Ta<sub>2</sub>S<sub>8</sub>I (I422, No. 97) was studied in r2SCAN+rVV10, where its unit-cell volume equals 1034 Å³ and its number of atoms in the cell equals 44. Within DFT (PBEsol), La<sub>2</sub>PdNiSb<sub>2</sub> (P-6m2, No. 187) is found to have a unit cell volume (6 atoms) of 142.7 Å³. Within DFT (PBEsol), Hg<sub>3</sub>ZnS<sub>2</sub>Se<sub>2</sub> (P3m1, No. 156) is found to have a unit cell volume of 203.8 Å³ and a number of formula units Z of 1. Within PET-OMat-S (machine-learned potential), PbHf<sub>3</sub>Se<sub>8</sub> (Cmmm, No. 65) is found to have a cell volume V (24 atoms) of 671.1 Å³. Within MS-B86bl, NbRuMo<sub>6</sub> (P4/mmm, No. 123) is found to have a cell volume V (Z = 1) of 124.8 Å³ and a volume per atom of 15.60 Å³. Within r2SCAN meta-GGA, alpha-Gd is found to have a cell volume V (2 atoms) of 67.76 Å³ and a volume per atom of 33.88 Å³. CsScO<sub>2</sub> (Cmce, No. 64) was studied in HSE06 hybrid DFT, where its unit cell volume equals 722.6 Å³, its number of atoms in the cell equals 32 and its volume per atom equals 22.58 Å³. Within PBE+U, K<sub>3</sub>Ni<sub>2</sub>ZnF<sub>9</sub> (P6<sub>3</sub>/mmc, No. 194) is found to have a conventional cell volume of 426.3 Å³ and a number of formula units Z of 2.